| compound | space group | theory | result |
|---|---|---|---|
| ScZn$_2$O$_2$N | P-3m1 | r2SCAN meta-GGA | unit cell volume 70.62 Å³; number of formula units Z 1 |
| cubic Laves phase lanthanum dialuminide | Fd-3m | SevenNet-0 (machine-learned potential) | unit cell volume (Z = 8) 540.1 Å³ |
| strontium disulfide (SrS$_2$) | I4/mcm | r2SCAN meta-GGA | unit cell volume 288.4 Å³; number of formula units Z 4; volume per atom 24.03 Å³ |
| CsYCdN2 | P-4m2 | PW91 | unit cell volume (Z = 1) 125.0 Å³ |
| α-yttrium | - | PET-MAD-S 1.6 (machine-learned potential) | unit cell volume (2 atoms) 67.17 Å³; volume per atom 33.58 Å³ |
| Zn$_2$Hg$_3$CdS$_6$ | P3m1 | DFT (PBEsol) | unit cell volume 277.0 Å³; number of atoms in the cell 12 |
| Pt$_3$PdK$_2$O$_6$ | R-3m | r2SCAN+rVV10 | unit cell volume (hexagonal axes, Z = 3) 603.7 Å³ |
| ordered Zr$_{0.5}$Ti$_{0.5}$O$_2$ | P2$_1$/m | MACE-MPA-0+D3(BJ) (machine-learned potential) | unit cell volume 132.0 Å³; number of atoms in the cell 12; volume per atom 11.00 Å³ |
| CdCa$_4$O$_5$ | Immm | DFT (PBEsol) | unit cell volume 269.3 Å³; number of atoms in the cell 20 |
| TiLi$_2$N$_2$ | P-3m1 | r2SCAN+SOC | unit cell volume (Z = 1) 43.72 Å³ |
| NbTiYO$_6$ | P2$_1$/c | r2SCAN meta-GGA | unit cell volume 422.6 Å³; number of formula units Z 4 |
| Ga$_4$Pd$_2$RhSr | R-3m | r2SCAN meta-GGA | unit cell volume (hexagonal axes) 441.4 Å³; number of atoms in the cell 24 |
| ZrCuSiAs-type FeSrAsF | - | r2SCAN meta-GGA | unit cell volume (Z = 2) 146.8 Å³ |
| silver orthovanadate (Ag$_3$VO$_4$) | P-43m | WC | unit cell volume (Z = 1) 118.5 Å³ |
| NbScGe | I4/mmm | r2SCAN+SOC | unit cell volume (Z = 4) 226.5 Å³ |
| Mo$_2$Ti$_2$WC$_5$ | R3m | PET-OMAD-S (machine-learned potential) | unit cell volume (hexagonal axes, Z = 3) 301.6 Å³ |